Task: estimate the r2SCAN+SOC result for BiAs2S4 (space group P1) (remark: The undoped crystal's own electrons and holes change the coefficient by 10 μV/K or more up to 10¹⁸ per cm³ at 900 K, and the second set's often at heavier doping and lower temperature too. Those values hang on the gap, and on giving electrons and holes the same relaxation time. r2SCAN usually makes a gap too narrow. HSE06 gives these bands a gap of 1.36 eV).
Answer: undoped Seebeck coefficient (600 K) -218 μV/K and undoped Seebeck coefficient (900 K) -186 μV/K

Task: estimate the DFT-HSE06 result for rhombohedral MgVO₂ (magnesium vanadium oxide) (space group #166).
Answer: calculated band gap 3.14 eV